DFT results

monoclinic RbNiNpS4 (space group P21/m, #11) | r2SCAN meta-GGA | net magnetization 0.00 μ_B/atom
orthorhombic K2NiVSe4 (space group Fddd, #70) | r²SCAN+rVV10 | net magnetization 0.00 μ_B/atom
Sc3Se (space group Cmcm) | r2SCAN meta-GGA (remark: the magnetic order is undecided) | net magnetization 0.00 μ_B/atom
tetragonal Fe8Pt (100) (space group I4/mmm, #139), t_film = 8.6 Å | HISS | net magnetization 2.73 μ_B/atom
Ba2CrTaO6 (space group Fm-3m) | r²SCAN+U | net magnetization 0.00 μ_B/atom
Co2Pt9Cu (space group P4/mmm) | r2SCAN meta-GGA | net magnetization 0.00 μ_B/atom
triclinic C10H12CuN4O6S2 (space group P-1, #2) | r²SCAN+rVV10 | net magnetization 0.03 μ_B/atom
tetragonal Ag2BeSiSe4 (space group I-42m, #121) | revTPSS | net magnetization 0.00 μ_B/atom